According to Ziman's formula (on r2SCAN's electron-phonon coupling, with PBEsol's spin-orbit correction), orthorhombic HfIr2 (space group No. 65) (spin-orbit: if heavy) has a d ln ρ_e-ph/dT at T = 300 K (r2SCAN, SOC-corrected where applicable) of 0.353 % per K.